First-principles data

CaO6I2 (space group C2/c); TM; cell volume V (Z = 4) 538.4 Å³